First-principles data

GGA-PBEsol run on trigonal SrSbAsO6 in P312 finished: cell volume V = 121.4 Å³, number of atoms in the cell = 9
r²SCAN run on orthorhombic MgSnAsP in I212121 finished: cell volume V = 420.5 Å³, number of formula units Z = 4
r2SCAN+rVV10 run on hexagonal Sc3P2Te in P63/mmc finished: cell volume V = 246.7 Å³, number of atoms in the cell = 12
GGA-PBE run on tetragonal La3TiAl2O9 in P4/mmm finished: cell volume V (15 atoms) = 173.9 Å³
CHGNet 0.3.0 (machine-learned potential) run on rhombohedral BaLaSn2O6 in R32 finished: cell volume V (hexagonal axes, 30 atoms) = 447.5 Å³
r²SCAN run on Mg3ZnGa2 in Ibam finished: cell volume V = 458.6 Å³, number of formula units Z = 4
r²SCAN run on monoclinic Pd2Te2Se in P21/m finished: cell volume V = 228.8 Å³, number of atoms in the cell = 10
GGA-PBEsol run on tetragonal Sc2NiAl4Ge2 in I4/mmm finished: cell volume V (18 atoms) = 299.7 Å³
LDA run on hexagonal V4InSnC2 in P-6m2 finished: cell volume V (8 atoms) = 101.5 Å³, volume per atom = 12.69 Å³
r2SCAN50+SOC run on tetragonal Sr2PbSnO in P4/mmm finished: cell volume V (Z = 1) = 127.9 Å³, volume per atom = 25.58 Å³
LDA run on BiSBr in P63mc finished: cell volume V (6 atoms) = 167.1 Å³
PET-MAD-S 1.6 (machine-learned potential) run on tetragonal Fr2AuScBr2Cl4 in I4/mmm finished: cell volume V = 649.3 Å³, number of atoms in the cell = 20
SevenNet-0 (machine-learned potential) run on MgSiO3 in Ibam finished: cell volume V (40 atoms) = 575.5 Å³, volume per atom = 14.39 Å³
HSE06+D3 run on Mn3B4 in Immm finished: cell volume V = 113.7 Å³, number of atoms in the cell = 14, volume per atom = 8.120 Å³
LDA run on monoclinic Ta2NbAl9 in C2/m finished: cell volume V = 367.5 Å³, number of atoms in the cell = 24, volume per atom = 15.31 Å³
r²SCAN run on tetragonal TaNb2C3 in I4/mmm finished: cell volume V = 134.5 Å³, number of atoms in the cell = 12
r2SCAN+rVV10 run on CrI2 in C2/m finished: cell volume V (6 atoms) = 195.1 Å³
SevenNet-l3i5 (machine-learned potential) run on CaMg4Sc in R3m finished: cell volume V (hexagonal axes, 18 atoms) = 467.2 Å³
GGA-PBEsol run on monoclinic Sn3CO8 in C2 finished: cell volume V (24 atoms) = 297.1 Å³
GGA-PBEsol run on orthorhombic Ta2S5 in Cmmm finished: cell volume V = 333.5 Å³, number of formula units Z = 2
r²SCAN run on tetragonal Sr2CuAu3Al4 in P-4m2 finished: cell volume V (Z = 1) = 207.6 Å³
GGA-PBE run on orthorhombic LiMgVO4 in Cmcm finished: cell volume V = 310.0 Å³, number of atoms in the cell = 28
MACE-MPA-0 (machine-learned potential) run on trigonal BaPtTeO6 in P312 finished: cell volume V = 144.6 Å³, number of formula units Z = 1
SCAN run on L12 NiPt3 in Pm-3m finished: cell volume V (4 atoms) = 55.20 Å³